Computed values

Q: What does r2SCAN give for InNiLa₄ (space group P2₁/m) (remark: metallic, and in good metals electrons carry most of the heat)?
A: The bulk over shear modulus is 2.94, the longitudinal sound speed is 2.65 km/s, the transverse sound speed is 1.28 km/s, the mean sound speed is 1.44 km/s, the Debye temperature is 137 K and the minimum lattice thermal conductivity is 0.30 W/(m K).

Q: What does r2SCAN give for Al₃Pt₂NiZrHf₂ (space group Amm2) (remark: metallic, and in good metals electrons carry most of the heat)?
A: The bulk over shear modulus is 2.02, the longitudinal sound speed is 5.09 km/s, the transverse sound speed is 2.78 km/s, the mean sound speed is 3.10 km/s, the Debye temperature is 360 K and the minimum lattice thermal conductivity is 0.90 W/(m K).

Task: estimate the r2SCAN+rVV10 result for CrGaSe₃ (space group Cmc2₁).
Answer: bulk over shear modulus 1.85, longitudinal sound speed 3.64 km/s, transverse sound speed 2.04 km/s, mean sound speed 2.27 km/s, Debye temperature 240 K and minimum lattice thermal conductivity 0.54 W/(m K)

Q: What does r2SCAN give for PtZr₃C (space group Cmcm) (remark: metallic, and in good metals electrons carry most of the heat)?
A: The bulk over shear modulus is 2.05, the longitudinal sound speed is 5.48 km/s, the transverse sound speed is 2.98 km/s, the mean sound speed is 3.33 km/s, the Debye temperature is 380 K and the minimum lattice thermal conductivity is 0.94 W/(m K).

Task: estimate the r2SCAN+U result for CoCuAs₂O₇ (space group P1).
Answer: bulk over shear modulus 2.35, longitudinal sound speed 5.92 km/s, transverse sound speed 3.09 km/s, mean sound speed 3.46 km/s, Debye temperature 449 K and minimum lattice thermal conductivity 1.3 W/(m K)

Task: estimate the r2SCAN result for IrZnMg₂O₆ (space group R3).
Answer: bulk over shear modulus 2.63, longitudinal sound speed 5.91 km/s, transverse sound speed 2.97 km/s, mean sound speed 3.33 km/s, Debye temperature 452 K and minimum lattice thermal conductivity 1.4 W/(m K)

Q: What does r2SCAN give for Ta3Cr (space group P4/mmm) (remark: metallic, and in good metals electrons carry most of the heat)?
A: The bulk over shear modulus is 3.38, the longitudinal sound speed is 4.32 km/s, the transverse sound speed is 1.99 km/s, the mean sound speed is 2.24 km/s, the Debye temperature is 263 K and the minimum lattice thermal conductivity is 0.71 W/(m K).

Task: estimate the r2SCAN result for Sn₂PdY (space group P4/nmm) (remark: metallic, and in good metals electrons carry most of the heat).
Answer: bulk over shear modulus 3.04, longitudinal sound speed 4.04 km/s, transverse sound speed 1.93 km/s, mean sound speed 2.17 km/s, Debye temperature 226 K and minimum lattice thermal conductivity 0.54 W/(m K)

Task: estimate the r2SCAN+U result for NiNaAsO₄ (space group R3̄).
Answer: bulk over shear modulus 2.09, longitudinal sound speed 5.76 km/s, transverse sound speed 3.11 km/s, mean sound speed 3.47 km/s, Debye temperature 436 K and minimum lattice thermal conductivity 1.2 W/(m K)

Task: estimate the r2SCAN result for Mg2Ga4Al (space group I4/mmm) (remark: metallic, and in good metals electrons carry most of the heat).
Answer: bulk over shear modulus 1.80, longitudinal sound speed 4.98 km/s, transverse sound speed 2.81 km/s, mean sound speed 3.13 km/s, Debye temperature 351 K and minimum lattice thermal conductivity 0.84 W/(m K)

Q: What does r2SCAN give for V₂Ti₃Ge₃ (space group P6₃/mcm) (remark: metallic, and in good metals electrons carry most of the heat)?
A: The bulk over shear modulus is 1.60, the longitudinal sound speed is 6.46 km/s, the transverse sound speed is 3.77 km/s, the mean sound speed is 4.18 km/s, the Debye temperature is 503 K and the minimum lattice thermal conductivity is 1.3 W/(m K).

Q: What does r2SCAN give for GaSc₄C₂Sb (space group P6̄m2) (remark: metallic, and in good metals electrons carry most of the heat)?
A: The bulk over shear modulus is 1.51, the longitudinal sound speed is 6.38 km/s, the transverse sound speed is 3.79 km/s, the mean sound speed is 4.19 km/s, the Debye temperature is 480 K and the minimum lattice thermal conductivity is 1.1 W/(m K).

Task: estimate the r2SCAN result for Re₂Y (space group P6₃/mmc) (remark: metallic, and in good metals electrons carry most of the heat).
Answer: bulk over shear modulus 3.91, longitudinal sound speed 4.57 km/s, transverse sound speed 1.99 km/s, mean sound speed 2.25 km/s, Debye temperature 253 K and minimum lattice thermal conductivity 0.68 W/(m K)

Task: estimate the r2SCAN+U result for Fe₃Rb₅O₆ (space group I4̄2d).
Answer: bulk over shear modulus 3.16, longitudinal sound speed 3.83 km/s, transverse sound speed 1.81 km/s, mean sound speed 2.03 km/s, Debye temperature 224 K and minimum lattice thermal conductivity 0.57 W/(m K)

Task: estimate the r2SCAN result for Pt₂PdB (space group Cmcm) (remark: metallic, and in good metals electrons carry most of the heat).
Answer: bulk over shear modulus 4.51, longitudinal sound speed 4.34 km/s, transverse sound speed 1.80 km/s, mean sound speed 2.03 km/s, Debye temperature 255 K and minimum lattice thermal conductivity 0.78 W/(m K)

Q: What does r2SCAN give for Mn₂CrAsN (space group I4̄2m) (remark: metallic, and in good metals electrons carry most of the heat)?
A: The bulk over shear modulus is 1.78, the longitudinal sound speed is 4.95 km/s, the transverse sound speed is 2.81 km/s, the mean sound speed is 3.12 km/s, the Debye temperature is 392 K and the minimum lattice thermal conductivity is 1.0 W/(m K).

Task: estimate the r2SCAN+rVV10 result for ordered Bi₂Se₀.₅S₂.₅ (space group C2/m).
Answer: bulk over shear modulus 1.69, longitudinal sound speed 3.05 km/s, transverse sound speed 1.75 km/s, mean sound speed 1.95 km/s, Debye temperature 191 K and minimum lattice thermal conductivity 0.40 W/(m K)

Q: What does r2SCAN give for Cu₅La₅O₁₃ (space group P4/m)?
A: The bulk over shear modulus is 2.30, the longitudinal sound speed is 5.92 km/s, the transverse sound speed is 3.11 km/s, the mean sound speed is 3.47 km/s, the Debye temperature is 450 K and the minimum lattice thermal conductivity is 1.3 W/(m K).

Q: What does r2SCAN+U+rVV10 give for C₄H₆CoO₆ (space group P2₁/c)?
A: The bulk over shear modulus is 0.87, the longitudinal sound speed is 3.83 km/s, the transverse sound speed is 2.58 km/s, the mean sound speed is 2.82 km/s, the Debye temperature is 408 K and the minimum lattice thermal conductivity is 1.2 W/(m K).

Task: estimate the r2SCAN result for Pt₂SrAs₂ (space group P2₁/c) (remark: metallic, and in good metals electrons carry most of the heat).
Answer: bulk over shear modulus 3.25, longitudinal sound speed 3.76 km/s, transverse sound speed 1.76 km/s, mean sound speed 1.98 km/s, Debye temperature 217 K and minimum lattice thermal conductivity 0.55 W/(m K)

Q: What does r2SCAN give for PtRhLa₂ (space group Amm2) (remark: metallic, and in good metals electrons carry most of the heat)?
A: The bulk over shear modulus is 3.99, the longitudinal sound speed is 3.42 km/s, the transverse sound speed is 1.48 km/s, the mean sound speed is 1.68 km/s, the Debye temperature is 172 K and the minimum lattice thermal conductivity is 0.42 W/(m K).

Task: estimate the r2SCAN+rVV10 result for Bi₃Ir (space group Im3̄) (remark: metallic, and in good metals electrons carry most of the heat).
Answer: bulk over shear modulus 1.87, longitudinal sound speed 3.58 km/s, transverse sound speed 2.00 km/s, mean sound speed 2.22 km/s, Debye temperature 217 K and minimum lattice thermal conductivity 0.45 W/(m K)

Task: estimate the r2SCAN result for MgSc₃ (space group P4/mmm) (remark: metallic, and in good metals electrons carry most of the heat).
Answer: bulk over shear modulus 1.83, longitudinal sound speed 5.79 km/s, transverse sound speed 3.26 km/s, mean sound speed 3.62 km/s, Debye temperature 372 K and minimum lattice thermal conductivity 0.81 W/(m K)

Q: What does r2SCAN+U give for FePdIrO6 (space group P-31c) (remark: metallic, and in good metals electrons carry most of the heat)?
A: The bulk over shear modulus is 2.11, the longitudinal sound speed is 6.23 km/s, the transverse sound speed is 3.36 km/s, the mean sound speed is 3.75 km/s, the Debye temperature is 511 K and the minimum lattice thermal conductivity is 1.5 W/(m K).

Task: estimate the r2SCAN result for BeK₂O₂ (space group P2₁/c).
Answer: bulk over shear modulus 2.93, longitudinal sound speed 4.82 km/s, transverse sound speed 2.33 km/s, mean sound speed 2.62 km/s, Debye temperature 310 K and minimum lattice thermal conductivity 0.83 W/(m K)

Task: estimate the r2SCAN result for HfSrSi₂O₇ (space group C2).
Answer: bulk over shear modulus 2.13, longitudinal sound speed 6.78 km/s, transverse sound speed 3.65 km/s, mean sound speed 4.07 km/s, Debye temperature 518 K and minimum lattice thermal conductivity 1.4 W/(m K)

Q: What does r2SCAN+U give for InTiF4 (space group C2/c)?
A: The bulk over shear modulus is 1.58, the longitudinal sound speed is 3.69 km/s, the transverse sound speed is 2.16 km/s, the mean sound speed is 2.40 km/s, the Debye temperature is 288 K and the minimum lattice thermal conductivity is 0.73 W/(m K).

Q: What does r2SCAN+rVV10 give for (C₁₀H₆)(C₈H₄N₂) (space group P1̄)?
A: The bulk over shear modulus is 2.40, the longitudinal sound speed is 3.93 km/s, the transverse sound speed is 2.04 km/s, the mean sound speed is 2.28 km/s, the Debye temperature is 308 K and the minimum lattice thermal conductivity is 0.92 W/(m K).

Q: What does r2SCAN give for Mg3NbRh4 (space group Pmmm) (remark: metallic, and in good metals electrons carry most of the heat)?
A: The bulk over shear modulus is 2.04, the longitudinal sound speed is 5.47 km/s, the transverse sound speed is 2.98 km/s, the mean sound speed is 3.32 km/s, the Debye temperature is 400 K and the minimum lattice thermal conductivity is 1.0 W/(m K).

Q: What does r2SCAN give for La6CoGe2S14 (space group P3)?
A: The bulk over shear modulus is 2.00, the longitudinal sound speed is 4.82 km/s, the transverse sound speed is 2.64 km/s, the mean sound speed is 2.94 km/s, the Debye temperature is 305 K and the minimum lattice thermal conductivity is 0.68 W/(m K).

Task: estimate the r2SCAN result for In₃Si₂₃ (space group Pm3̄n) (remark: metallic, and in good metals electrons carry most of the heat).
Answer: bulk over shear modulus 1.67, longitudinal sound speed 7.09 km/s, transverse sound speed 4.09 km/s, mean sound speed 4.54 km/s, Debye temperature 495 K and minimum lattice thermal conductivity 1.1 W/(m K)

Task: estimate the r2SCAN result for Ga₃La₂Ge (space group Pmm2) (remark: metallic, and in good metals electrons carry most of the heat).
Answer: bulk over shear modulus 1.31, longitudinal sound speed 4.81 km/s, transverse sound speed 2.96 km/s, mean sound speed 3.27 km/s, Debye temperature 340 K and minimum lattice thermal conductivity 0.73 W/(m K)